{"formula": "Al4Zn4Ag3", "sg": "No. 2", "xc": "DFT-r2SCAN", "wavelength of the dip in reflectivity [nm]": 430, "reflectivity at the bottom of the spectral dip [%]": 72}
{"formula": "LaPtP", "sg": "P-6m2", "xc": "DFT-r2SCAN", "wavelength of the dip in reflectivity [nm]": 520, "reflectivity at the bottom of the spectral dip [%]": 36}
{"formula": "LaMg4Ir2", "sg": "P42/mnm", "xc": "DFT-r2SCAN", "wavelength of the dip in reflectivity [nm]": 420, "reflectivity at the bottom of the spectral dip [%]": 54}
{"formula": "Sc6MoBi2", "sg": "P-62m", "xc": "DFT-r2SCAN", "wavelength of the dip in reflectivity [nm]": 550, "reflectivity at the bottom of the spectral dip [%]": 43}
{"formula": "Sc6Ru5", "sg": "Immm", "xc": "DFT-r2SCAN", "wavelength of the dip in reflectivity [nm]": 610, "reflectivity at the bottom of the spectral dip [%]": 43}
{"formula": "ordered Ta0.5Nb0.5Se2", "sg": "No. 12", "xc": "r2SCAN+rVV10", "wavelength of the dip in reflectivity [nm]": 450, "reflectivity at the bottom of the spectral dip [%]": 22}
{"formula": "NiGaS2", "sg": "R3m", "xc": "DFT-r2SCAN", "wavelength of the dip in reflectivity [nm]": 470, "reflectivity at the bottom of the spectral dip [%]": 24}
{"formula": "PrMg2", "sg": "Fd-3m", "xc": "DFT-r2SCAN", "wavelength of the dip in reflectivity [nm]": 570, "reflectivity at the bottom of the spectral dip [%]": 50}
{"formula": "Ni2MgGe2", "sg": "No. 139", "xc": "DFT-r2SCAN", "wavelength of the dip in reflectivity [nm]": 460, "reflectivity at the bottom of the spectral dip [%]": 37}
{"formula": "InAgCa", "sg": "No. 189", "xc": "DFT-r2SCAN", "wavelength of the dip in reflectivity [nm]": 740, "reflectivity at the bottom of the spectral dip [%]": 67}
{"formula": "Rh7Ca4P6", "sg": "No. 229", "xc": "DFT-r2SCAN", "wavelength of the dip in reflectivity [nm]": 480, "reflectivity at the bottom of the spectral dip [%]": 47}
{"formula": "Mg2Ir", "sg": "Cmcm", "xc": "DFT-r2SCAN", "wavelength of the dip in reflectivity [nm]": 420, "reflectivity at the bottom of the spectral dip [%]": 45}
{"formula": "TiTaFeRu", "sg": "P4mm", "xc": "DFT-r2SCAN", "wavelength of the dip in reflectivity [nm]": 460, "reflectivity at the bottom of the spectral dip [%]": 53}
{"formula": "Y6CSe2S3", "sg": "No. 12", "xc": "DFT-r2SCAN", "wavelength of the dip in reflectivity [nm]": 520, "reflectivity at the bottom of the spectral dip [%]": 13}
{"formula": "CrV2Ti", "sg": "No. 123", "xc": "DFT-r2SCAN", "wavelength of the dip in reflectivity [nm]": 620, "reflectivity at the bottom of the spectral dip [%]": 48}
{"formula": "Zn3CsF9", "sg": "No. 191", "xc": "DFT-r2SCAN", "wavelength of the dip in reflectivity [nm]": 680, "reflectivity at the bottom of the spectral dip [%]": 27}
{"formula": "PtBa", "sg": "No. 194", "xc": "DFT-r2SCAN", "wavelength of the dip in reflectivity [nm]": 530, "reflectivity at the bottom of the spectral dip [%]": 30}
{"formula": "BiZr2Sc", "sg": "No. 63", "xc": "DFT-r2SCAN", "wavelength of the dip in reflectivity [nm]": 610, "reflectivity at the bottom of the spectral dip [%]": 45}
{"formula": "Hf2AsP", "sg": "R3m", "xc": "DFT-r2SCAN", "wavelength of the dip in reflectivity [nm]": 430, "reflectivity at the bottom of the spectral dip [%]": 43}
{"formula": "Sn8Bi", "sg": "I4/mmm", "xc": "DFT-r2SCAN", "wavelength of the dip in reflectivity [nm]": 520, "reflectivity at the bottom of the spectral dip [%]": 82}
{"formula": "La2PdP2", "sg": "P63/mmc", "xc": "DFT-r2SCAN", "wavelength of the dip in reflectivity [nm]": 420, "reflectivity at the bottom of the spectral dip [%]": 32}
{"formula": "Y2Zn2In", "sg": "Cmmm", "xc": "DFT-r2SCAN", "wavelength of the dip in reflectivity [nm]": 570, "reflectivity at the bottom of the spectral dip [%]": 41}
{"formula": "Sc2Ru3Ga3", "sg": "Pmmm", "xc": "DFT-r2SCAN", "wavelength of the dip in reflectivity [nm]": 510, "reflectivity at the bottom of the spectral dip [%]": 45}
{"formula": "GaHfRu2", "sg": "No. 123", "xc": "DFT-r2SCAN", "wavelength of the dip in reflectivity [nm]": 690, "reflectivity at the bottom of the spectral dip [%]": 37}